Computed values

| Formula | Space group | Case | Theory | Remark | Result |
|---|---|---|---|---|---|
| BeSiAsP(110) surface | No. 24 | terminated by BeSiAs2 over BeSiP2, from the bulk band edges | HSE06 | - | surface electron affinity 4.23 eV |
| BaRuSbO6 | No. 149 | at 300 K | r²SCAN | - | lattice thermal conductivity 6.4 W/(m K); isotopically pure lattice thermal conductivity 6.5 W/(m K); lattice thermal conductivity in 100 nm grains 4.8 W/(m K); lattice thermal diffusivity 3.2 mm²/s; isochoric heat capacity 2.03 MJ/(m³ K); heat capacity weighted anharmonic linewidth percent of frequency 1.1 |
| Ca7PbMg24O32 | Fmmm | - | r2SCAN0 | - | density 3.94 g/cm³; energy above competing phases 144 meV/atom |
| Nb2AuAl3 | No. 194 | - | rev-vdW-DF2 | - | density 8.01 g/cm³; energy above competing phases -48 meV/atom; states at Fermi level 0.38 per eV per atom |
| CsRbSiTe3 | No. 12 | - | r2SCAN+rVV10 | - | electrons per atom (filled shells, Cs 5p) 6.0; band centre from the valence band top (filled shells, Cs 5p) -8.24 eV; electrons per atom (filled shells, Rb 4p) 6.0; band centre from the valence band top (filled shells, Rb 4p) -10.94 eV; electrons per atom (filled shells, Si 3p) 2.5; electrons per atom (filled shells, Te 5s) 1.8 |
| TiCo4Cu3 | No. 139 | at 9 GPa | PBEsol | - | net moment 0.52 μB per atom |
| Co7Cu | No. 225 | Vac_Co (q = 0) (next to 12 Co), 32-atom cell | r²SCAN | - | density of states within about 0.4 eV of the Fermi level 0.848 states/eV per atom; spin polarisation near the Fermi level -71.21 %; largest spin moment on one atom 1.983 μB |
| HfO2(010) (Pbca) covered by trigonal SiO2(10-10) | - | - | r2SCAN+rVV10 | - | shortest distance across 1.64 Å |
| LaTaN3 | No. 14 | - | r²SCAN | - | net moment 0.00 μB per atom |
| Ba4RhSbO8 | No. 65 | Vac_Sb | DD-RSH-CAM | further charges may be stable | transition level above valence band (-1/-5) 2.28 eV; transition level below conduction band (-1/-5) 1.09 eV |
| magnesium hexafluoroantimonate (MgSb2F12) | No. 2 | holes | HSE06 with spin–orbit coupling | The holes are so heavy that they may hop rather than move in bands, which the calculation assumes | Seebeck coefficient at 300 K (doping 1e+18 per cm³) 764 μV/K; Seebeck coefficient at 300 K (doping 1e+19 per cm³) 566 μV/K; Seebeck coefficient at 300 K (doping 1e+20 per cm³) 368 μV/K; Seebeck coefficient at 300 K (doping 1e+21 per cm³) 183 μV/K |
| Au8CuGe2 | No. 12 | N_i (q = 0), 33-atom cell | EV93 | - | density of states within about 0.4 eV of the Fermi level 0.305 states/eV per atom |
| Y6CrSb2 | No. 189 | - | r2SCAN+rVV10 | - | energy of formation -0.66 eV per atom |
| MgHgTe2 | I-42d | Te vacancy | HSE06 | - | transition level above valence band (+2/0) 0.92 eV; transition level below conduction band (+2/0) 0.72 eV |
| Y4C2SeS | No. 187 | - | r²SCAN | - | bulk modulus 107 GPa |
| Ta3NbB(041) surface | No. 63 | - | r2SCAN+rVV10 | - | work function 4.13 eV |
| NbAuAl | No. 187 | on the lattice of HfAuAl | r²SCAN | - | resistivity times mean free path, ρλ (in the basal plane) 25.59 10⁻¹⁶ Ω m²; resistivity times mean free path, ρλ (along c) 17.08 10⁻¹⁶ Ω m² |
| LuScTi4Co6 | I4/mmm | - | WC | doubtful: it includes the strain energy of another functional's geometry | energy of formation -0.36 eV per atom |
| iron monosilicide (FeSi) | No. 221 | +3% biaxial strain in the (001) plane | PET-MAD-S 1.6 (machine-learned potential) | - | volume 10.5 Å³ per atom |
| GdPS4 | I41/acd | - | r²SCAN | - | mean phonon frequency (Gd) 94 cm-1; mean phonon frequency (P) 419 cm-1; mean phonon frequency (S) 245 cm-1 |
| FrLi2I3 | P-4m2 | - | r2SCAN+rVV10 | - | energy above hull 9 meV/atom; density 4.54 g/cm³; formation energy with spin-orbit coupling -1.470 eV/atom |
| In3SbS6 | No. 11 | - | r2SCAN with spin–orbit coupling | - | undoped Seebeck coefficient (best conducting, 900 K) -675 μV/K; undoped Seebeck coefficient (second, 900 K) -406 μV/K; undoped Seebeck coefficient (third, 900 K) -648 μV/K |
| K3Pb2PaO6 | P-3m1 | - | r²SCAN | - | mean electron mass 1.50 electron masses |
| Nb2WO3 | No. 123 | - | r²SCAN | - | shear modulus 146 GPa; Young's modulus 372 GPa |